Computed values

Calculations on trigonal N2TeU2 in P-3m1 with PBEsol+SOC (remark: doubtful; other calculations of this phase find no net moment) yield a total magnetic moment of 2.35 μB per formula unit. With HSE06+D3, we obtain for tetragonal AuBeCuGeTe4 in I-4 a total magnetic moment of 0.00 μB per formula unit.